Computed values

crystal & space group & system & method & remark & result \\
\hline
Ta4CN3 & Pmm2 & - & DFT (PBEsol) & - & volume 11 Å³/atom \\
InRh2SrGe & P4/nmm & - & r2SCAN meta-GGA & - & mean Bader charge (Sr) 1.40 e; mean Bader charge (Rh) -0.85 e; mean Bader charge (In) 0.27 e; mean Bader charge (Ge) 0.03 e \\
TcRa3O6 & C2/m & - & r2SCAN meta-GGA & - & calculated least direct gap 0.24 eV; calculated band gap with spin-orbit coupling 0.07 eV \\
amorphous Ga75Ge25 oxide & - & - & r²SCAN+rVV10 & a learned potential made the glass & density 4.98 g/cm³ \\
Ba2SrMoO6 & I4/m & - & r2SCAN meta-GGA & - & distance to the next valence band 0.04 eV \\
WMoB4 & R-3m & R-3m atomic arrangement with 14% mixed pairs & vdW-DF-C09 & - & density of states within about 0.4 eV of the Fermi level 0.287 states/eV per atom \\
LiH3Se2O6 & Pc & - & r2SCAN meta-GGA & - & highest phonon frequency 3276 cm-1; highest longitudinal phonon frequency at gamma 3276 cm-1; mean phonon frequency 666 cm-1; Debye temperature of the mean phonon frequency 1278 K; widest phonon gap 1132 cm-1; zero point energy 123.9 meV/atom \\
amorphous O0.6667Hf0.1667Si0.1667 & - & S atom occupying a Hf site, mean of the individual site values & HSE06 hybrid DFT & this method failed its lab check; a learned potential made the glass & effective correlation energy U (charge +1) -2.54 eV; effective correlation energy U (charge 0) 3.17 eV \\
amorphous O0.6La0.4 & - & Mo atom occupying a La site, mean of the individual site values & HSE06 hybrid DFT & this method failed its lab check; a learned potential made the glass & transition level above valence band (0/-1) 3.85 eV; transition level below conduction band (0/-1) 0.92 eV; transition level above valence band (+1/-1) 3.60 eV; transition level below conduction band (+1/-1) 1.17 eV \\
LaYSbBi & R3m & - & DFT (PBEsol) & - & volume 32 Å³/atom \\
half-Heusler SnAuSc & - & - & HSE06 hybrid DFT & doubtful: it includes the strain energy of another functional's geometry & energy of formation -0.8 eV/atom \\
Y6C2Te3Se & C2/m & - & r2SCAN meta-GGA & - & nearest neighbours (Y–C) 2.44 Å; nearest neighbours (Y–Se) 2.86 Å; nearest neighbours (Y–Te) 2.99 Å \\
Al3ScN4 & Cm & Mg atom occupying an Al lattice site, 2a site (0.24, 0, 0.9), most favorable growth conditions for the defect & r²SCAN with HSE06 band edges & - & formation energy with Fermi level in mid gap 0.25 eV \\
NbSn2TiSe8 & P3m1 & - & optB88-vdW & - & density of states within about 0.4 eV of the Fermi level 0.369 states/eV per atom \\
orthorhombic AlAgO2 & - & H in an interstitial position & r²SCAN with HSE06 band edges & - & transition level above valence band (+1/0) 2.32 eV; transition level below conduction band (+1/0) 0.07 eV \\
ZnSc2O4 & Fd-3m & interstitial Sc & r²SCAN with HSE06 band edges & further charges may be stable & transition level above valence band (+3/+2) 4.26 eV; transition level below conduction band (+3/+2) 0.62 eV \\
Al4Ga3InSb8 & R3m & - & PET-OMat-S (machine-learned potential) & - & lowest optical phonon at the zone centre (negative if imaginary) 22.77 cm⁻¹; mean lattice thermal conductivity at 300 K 11.18 W/(m K); lattice thermal conductivity across the c axis at 300 K 12.90 W/(m K); lattice thermal conductivity along the c axis at 300 K 7.754 W/(m K); mean lattice thermal conductivity at 300 K with a single isotope of each element 11.31 W/(m K) \\
Pd2LaF11 & I4/mcm & - & r2SCAN meta-GGA & - & bulk over shear modulus 2.29; longitudinal sound speed 5.21 km/s; transverse sound speed 2.74 km/s; mean sound speed 3.06 km/s; Debye temperature 372 K; minimum lattice thermal conductivity 0.99 W/(m K) \\
face-centered cubic Ag(110) grown on rhombohedral BaTiO3(11-20) & - & - & r²SCAN+rVV10 & this method failed a lab check: work of separation & work of separation 0.873 J/m² \\
La5Ir2Ag & I4/mcm & - & r2SCAN meta-GGA & - & volume 29 Å³/atom \\
MgHfRhIr & F-43m & (110) surface, ending in MgHfRhIr over MgHfRhIr & r2SCAN meta-GGA & - & work function 4.3 eV \\
SnLiCsBr4Cl2 & C2 & - & r2SCAN meta-GGA & - & volume 36 Å³/atom \\
Cd2ZnSe2Te & I-4m2 & - & r²SCAN+SOC & - & hole mass (harmonic mean over directions) 0.195 m_e \\
GaLiSiF6 & P312 & - & r²SCAN shifted to the HSE06 gap & - & refractive index at 589 nm (across c) 1.52; refractive index at 589 nm (along c) 1.51 \\